Simulation summary

According to r2SCAN+rVV10, the Sn(100)/Ta-terminated Ta2N(10−11) interface has a work of separation of 3.20 J/m², a work of adhesion (at most twice the metal's surface energy) of 1.19 J/m², a contact angle of 0 degrees and a spacing of 1.67 Å.